ZrGaAl (Pnma) by r²SCAN => average Bader charge of Zr 1.24 e, average Bader charge of Ga -2.08 e, average Bader charge of Al 0.83 e
CeInCl₄ (C2/c) by r2SCAN+U => 3p orbital population per Cl atom (occupied states) 5.4, occupied Cl 3p band center relative to the valence band maximum -2.89 eV